Simulation summary

Calculations on the (100) surface of ZrAu2Al2 (P4/nmm) (8.1 Å film) with PBEsol yield a surface energy of 1.56 J m⁻². With r2SCAN, we obtain for the (101) surface of Ta5Ge3 (I4/mcm) (ending in Ta over Ge) a surface energy of 1.91 J m⁻². Calculations on KClO3(011) surface (Pnma, orthorhombic) (O-terminated, with O and Cl beneath) with r2SCAN yield a surface energy of 0.20 J m⁻². With r2SCAN, we obtain for the (301) surface of quadruple perovskite SrCu3Fe4O12 (Im-3) a surface energy of 1.22 J m⁻². Calculations on ZrRh2Pt(111) surface (P4/mmm, tetragonal) (ZrRh2Pt-terminated, with ZrRh2Pt beneath) with r2SCAN yield a surface energy of 2.27 J m⁻². With LDA, we obtain for PtAuAg2(11-20) surface (P-6m2, hexagonal) (8.4 Å thick film) (remark: doubtful: it includes the strain energy of another functional's geometry) a surface energy of 1.91 J m⁻². Calculations on LiBa7W8O32(101) surface (I-4, tetragonal) with r2SCAN yield a surface energy of 0.45 J m⁻². With r2SCAN, we obtain for Pd2MnIn(111) surface (Fm-3m, cubic) (terminated by half a layer of Mn, with Pd beneath) a surface energy of 1.44 J m⁻². Calculations on MgPtSn(10-10) surface (P-62m, hexagonal) (10.7 Å thick film) with PET-OMat-S (machine-learned potential) yield a surface energy of 1.00 J m⁻². Calculations on Ba2LaInTe5(010) surface (Cmc21, orthorhombic) (Te-terminated, with Te beneath) with r²SCAN+rVV10 yield a surface energy of 0.44 J m⁻². Calculations on Ca5Si3F(100) surface (I4/mcm, tetragonal) with r2SCAN yield a surface energy of 0.90 J m⁻². With r2SCAN, we obtain for Li3Ti3V5Co8Si8(101) surface (Pmm2, orthorhombic) (without spin polarization) a surface energy of 2.20 J m⁻². Calculations on the (11-20) surface of GaAl4AsSb4 (R3m) (6.4 Å film) with PET-OMat-S (machine-learned potential) yield a surface energy of 0.53 J m⁻². Calculations on HfHO(106) surface (P-4m2, tetragonal) with r²SCAN+rVV10 yield a surface energy of 1.44 J m⁻². Calculations on Li2CaSiO4(100) surface (I-42m, tetragonal) with r2SCAN yield a surface energy of 1.18 J m⁻². Calculations on the (010) surface of BaCaFeF7 (P2/c) (ending in half a plane of F over 2 F) with r²SCAN+U yield a surface energy of 0.54 J m⁻².